{"formula": "BaMgAsBr", "sg": "P4/nmm", "case": "-2% biaxial strain in the (110) plane", "xc": "r2SCAN", "static dielectric constant": 15}
{"formula": "intermetallic TaFe2Al5", "sg": "I4/mmm", "xc": "r2SCAN", "colour CIELAB (L*)": 77, "colour CIELAB (a*)": 0.00, "colour CIELAB (b*)": 3, "colour CIELAB (C*)": 3}